r2SCAN run on triclinic InGa3Sn [P-1] finished: bulk modulus K = 41 GPa
r2SCAN+rVV10 run on tetragonal Hf2Ge (112) on monoclinic MoO2 (10-1) finished: work per unit area to separate the interface into two free surfaces = 3.46 J/m^2, shortest nearest-neighbour distance across the interface = 2.01 Å, contact potential difference = -1.07 eV
r2SCAN run on orthorhombic LaNiCu2Zn [Imm2] finished: worst-axis ρ_0λ = 17.7 ×10⁻¹⁶ Ω m²
dielectric-dependent PBE0 run on a-Sc0.8Y0.2O1.5 on InGaAs2 (remark: a learned potential made the glass; this method failed its lab check) finished: calculated E_g of the dielectric = 5.955 eV
r2SCAN run on amorphous ZrO2, electrons trapped by the film itself, mean over sites (remark: the same calculation in HSE06 failed its lab check; a learned potential made the glass) finished: acceptor ionization energy (0/-) = 3.77 eV, (-/2-) double acceptor level above the valence band = 3.96 eV, (0/2-) transition level above the valence band = 3.86 eV
r2SCAN run on orthorhombic Pt2CuAl [Pmmm], neutral copper-site vacancy, 32-atom cell, from the pure elements finished: defect formation energy = 0.90 eV
r2SCAN run on trigonal GdCu2InO4 [P-3m1] finished: first-neighbor distance r(Cu–O) = 1.81 Å, first-neighbor distance r(In–O) = 2.23 Å, first-neighbor distance r(Gd–O) = 2.29 Å
r2SCAN run on monoclinic Ra5HO4 [C2/m] finished: free-carrier plasma energy without interband screening = 2.53 eV, minimum unscreened ħω_p over polarizations = 2.29 eV, energy of the lowest plasmon mode = 1.50 eV, optical transparency window width ΔE above the plasmon = 2.07 eV, total solar absorptance of an opaque surface = 72 %, visible light transmittance of a 10 nm film = 96 %
r2SCAN run on rhombohedral Ni2CuSn4 [R-3m] finished: elastic stiffness constant C11 = 159 GPa, elastic stiffness constant C12 = 74.9 GPa, elastic stiffness constant C13 = 66.8 GPa, elastic stiffness constant C33 = 171 GPa, elastic stiffness constant C44 = 54.6 GPa, elastic stiffness constant C14 = -5.4 GPa
r2SCAN+rVV10 run on tetragonal ordered Mg0.5Hg0.5SnP2 [I-4] finished: 298 K rms displacement ⟨u_c²⟩^(1/2) of magnesium atoms = 0.117 Å, square root of the mean-square displacement (MSD) of Mg along an axis normal to c at 298 K = 0.113 Å, 298 K rms displacement ⟨u_c²⟩^(1/2) of mercury atoms = 0.143 Å, square root of the mean-square displacement (MSD) of Hg along an axis normal to c at 298 K = 0.135 Å, 298 K rms displacement ⟨u_c²⟩^(1/2) of tin atoms = 0.096 Å, square root of the mean-square displacement (MSD) of Sn along an axis normal to c at 298 K = 0.099 Å
r2SCAN run on trigonal Ni13Ga3Ge6 [P3_121] finished: first-neighbor distance r(Ni–Ge) = 2.31 Å, first-neighbor distance r(Ni–Ga) = 2.45 Å
r2SCAN run on tetragonal ordered Hg0.5Zn0.5I [I-4m2] finished: G = 6 GPa, modulus of elasticity = 15 GPa